Computed values

When monoclinic ZnAs2 (absolute temperature 300 K) is calculated with r²SCAN, the a-axis lattice thermal conductivity is 9.6 W/m-K, the b-direction phonon thermal conductivity k_ph is 9.4 W/m-K and the lattice thermal conductivity along the c axis is 12 W/m-K.
We ran r²SCAN on MgSiAsP in Cc (absolute temperature 300 K) and found that its phononic part of the thermal conductivity is 18 W/m-K, its isotopically pure κ_ph is 18 W/m-K, its lattice thermal conductivity at a grain size of 100 nm is 7.3 W/m-K, its lattice component of thermal diffusivity is 11 mm²/s, its ρc_v is 1.61 MJ/(m³ K) and its heat-capacity-weighted phonon–phonon linewidth in per cent of frequency is 0.67.
We ran r²SCAN on SrP2O6 in P21/c (at 300 K) and found that its phononic part of the thermal conductivity is 1.8 W/m-K, its isotopically pure κ_ph is 1.8 W/m-K, its lattice thermal conductivity at a grain size of 100 nm is 1.6 W/m-K, its lattice component of thermal diffusivity is 0.95 mm²/s, its ρc_v is 1.89 MJ/(m³ K) and its heat-capacity-weighted phonon–phonon linewidth in per cent of frequency is 2.7.
When Sr2CoInO5 in Cmc2_1 (absolute temperature 300 K) is calculated with r2SCAN+U, the phononic part of the thermal conductivity is 3.1 W/m-K, the isotopically pure κ_ph is 3.1 W/m-K, the lattice thermal conductivity at a grain size of 100 nm is 2.4 W/m-K, the lattice component of thermal diffusivity is 1.2 mm²/s, the ρc_v is 2.55 MJ/(m³ K) and the heat-capacity-weighted phonon–phonon linewidth in per cent of frequency is 3.4.
We ran r²SCAN on In2Ga4O9 in P-3c1 (at 600 K) and found that its a-axis lattice thermal conductivity is 3.4 W/m-K, its b-direction phonon thermal conductivity k_ph is 3.4 W/m-K and its lattice thermal conductivity along the c axis is 4.3 W/m-K.
When Sr2PdIrO6 in C2/m (absolute temperature 600 K) is calculated with r²SCAN, the a-axis lattice thermal conductivity is 2.3 W/m-K, the b-direction phonon thermal conductivity k_ph is 3.0 W/m-K and the lattice thermal conductivity along the c axis is 3.9 W/m-K.
When Li2BeSiO4 in C222_1 (absolute temperature 300 K) is calculated with r²SCAN, the a-axis lattice thermal conductivity is 13 W/m-K, the b-direction phonon thermal conductivity k_ph is 14 W/m-K and the lattice thermal conductivity along the c axis is 19 W/m-K.
When TlSbP2S6 in P21 (at 300 K) is calculated with r2SCAN+rVV10, the a-axis lattice thermal conductivity is 0.58 W/m-K, the b-direction phonon thermal conductivity k_ph is 0.52 W/m-K and the lattice thermal conductivity along the c axis is 0.58 W/m-K.
When BiB2O4F in P32 (at 300 K) is calculated with r²SCAN, the a-axis lattice thermal conductivity is 2.1 W/m-K, the b-direction phonon thermal conductivity k_ph is 2.1 W/m-K and the lattice thermal conductivity along the c axis is 3.2 W/m-K.
We ran r2SCAN+U on schafarzikite-type NiSb2O4 (absolute temperature 600 K) and found that its a-axis lattice thermal conductivity is 1.5 W/m-K, its b-direction phonon thermal conductivity k_ph is 1.5 W/m-K and its lattice thermal conductivity along the c axis is 1.9 W/m-K.
When SrSbAsO6 in P312 (at 300 K) is calculated with r²SCAN, the phononic part of the thermal conductivity is 9.6 W/m-K, the isotopically pure κ_ph is 9.6 W/m-K, the lattice thermal conductivity at a grain size of 100 nm is 6.5 W/m-K, the lattice component of thermal diffusivity is 4.3 mm²/s, the ρc_v is 2.22 MJ/(m³ K) and the heat-capacity-weighted phonon–phonon linewidth in per cent of frequency is 0.98.
When B8O in Pm (absolute temperature 600 K) is calculated with r²SCAN, the a-axis lattice thermal conductivity is 40 W/m-K, the b-direction phonon thermal conductivity k_ph is 36 W/m-K and the lattice thermal conductivity along the c axis is 37 W/m-K.
When KHC3O2 in P21/c (at 300 K) is calculated with r²SCAN, the phononic part of the thermal conductivity is 1.1 W/m-K, the isotopically pure κ_ph is 1.1 W/m-K, the lattice thermal conductivity at a grain size of 100 nm is 1.0 W/m-K, the lattice component of thermal diffusivity is 0.65 mm²/s and the ρc_v is 1.75 MJ/(m³ K).
We ran r²SCAN on MgAs2 in I4_122 (absolute temperature 600 K) and found that its phononic part of the thermal conductivity is 3.3 W/m-K, its isotopically pure κ_ph is 3.4 W/m-K, its lattice thermal conductivity at a grain size of 100 nm is 2.4 W/m-K, its lattice component of thermal diffusivity is 2.0 mm²/s, its ρc_v is 1.68 MJ/(m³ K) and its heat-capacity-weighted phonon–phonon linewidth in per cent of frequency is 2.0.
When olivine-type Ca2SiSe4 (absolute temperature 300 K) is calculated with r2SCAN+rVV10, the phononic part of the thermal conductivity is 2.3 W/m-K, the isotopically pure κ_ph is 2.4 W/m-K, the lattice thermal conductivity at a grain size of 100 nm is 1.7 W/m-K, the lattice component of thermal diffusivity is 1.7 mm²/s, the ρc_v is 1.37 MJ/(m³ K) and the heat-capacity-weighted phonon–phonon linewidth in per cent of frequency is 1.7.
When MgZr(BO3)2 in R-3 (absolute temperature 300 K) is calculated with r²SCAN, the phononic part of the thermal conductivity is 9.2 W/m-K, the isotopically pure κ_ph is 9.5 W/m-K, the lattice thermal conductivity at a grain size of 100 nm is 6.3 W/m-K, the lattice component of thermal diffusivity is 3.5 mm²/s, the ρc_v is 2.62 MJ/(m³ K) and the heat-capacity-weighted phonon–phonon linewidth in per cent of frequency is 1.2.